Computed values

In3S4 (P-43m) was studied in r2SCAN+rVV10, where its unit cell volume equals 189.6 Å³ and its number of atoms in the cell equals 7.

Cs2InAlBr4Cl2 (I4/mmm) was studied in MACE-MPA-0 (machine-learned potential), where its unit-cell volume equals 730.1 Å³ and its number of formula units Z equals 2.